Simulation summary

Crystal; Symmetry; System; Theory; Remark; Defect formation energy at the valence band maximum (q = +1) [eV]; Defect formation energy at the valence band maximum (q = -1) [eV]
MgBeS2; I-42d; Cl on S's site, in the growth that favours it most; r2SCAN with HSE06 band edges; further charges may be stable; -1.79; 6.47